{"compound": "Ta14W", "space_group": "P4_2/mnm, #136", "method": "r2SCAN", "ρλ along the worst axis [×10⁻¹⁶ Ω m²]": 35.7}
{"compound": "Mg6Ag3Zn", "space_group": "P2_1/m, #11", "method": "r2SCAN", "ρλ along the worst axis [×10⁻¹⁶ Ω m²]": 15.0}
{"compound": "FeCo2NiN", "space_group": "P4/mmm, #123", "method": "r2SCAN", "ρλ along the worst axis [×10⁻¹⁶ Ω m²]": 12.7, "transport spin polarization Pt [%]": 4}
{"compound": "CuRu2O6", "space_group": "P4_2/mnm, #136", "method": "r2SCAN+U", "ρλ along the worst axis [×10⁻¹⁶ Ω m²]": 104, "transport spin polarization Pt [%]": 14}
{"compound": "Rh6CuAl5", "space_group": "Cmmm, #65", "method": "r2SCAN", "ρλ along the worst axis [×10⁻¹⁶ Ω m²]": 20.3}
{"compound": "LaCu2GeN", "space_group": "Cmcm", "method": "r2SCAN", "ρλ along the worst axis [×10⁻¹⁶ Ω m²]": 20.5}
{"compound": "PrAuSb2", "space_group": "P4/nmm, #129", "method": "r2SCAN+rVV10", "ρλ along the worst axis [×10⁻¹⁶ Ω m²]": 68.4}
{"compound": "Cu2InTeS2", "space_group": "Cc, #9", "method": "r2SCAN", "ρλ along the worst axis [×10⁻¹⁶ Ω m²]": 40.3}
{"compound": "Y2PtSi3", "space_group": "Imm2", "method": "r2SCAN", "ρλ along the worst axis [×10⁻¹⁶ Ω m²]": 23.3}
{"compound": "Hf2FeB2", "space_group": "P4/mbm, #127", "method": "r2SCAN", "ρλ along the worst axis [×10⁻¹⁶ Ω m²]": 39.9}
{"compound": "FePdPtAu", "space_group": "P4mm", "method": "r2SCAN", "ρλ along the worst axis [×10⁻¹⁶ Ω m²]": 11.7, "transport spin polarization Pt [%]": 48}
{"compound": "La2RuCu", "space_group": "Amm2", "method": "r2SCAN", "ρλ along the worst axis [×10⁻¹⁶ Ω m²]": 20.4}
{"compound": "Mg2ZrNbN4", "space_group": "P2/m, #10", "method": "r2SCAN", "ρλ along the worst axis [×10⁻¹⁶ Ω m²]": 29.6}
{"compound": "K2PuPd3H12", "space_group": "R-3m", "method": "r2SCAN", "ρλ along the worst axis [×10⁻¹⁶ Ω m²]": 539, "transport spin polarization Pt [%]": -31}